First-principles data

- tetragonal ScMn$_{2}$Sn$_{2}$ intermetallic (space group I4/mmm): PBEsol (remark: not the ground state) atomic volume 18.7 Å3/atom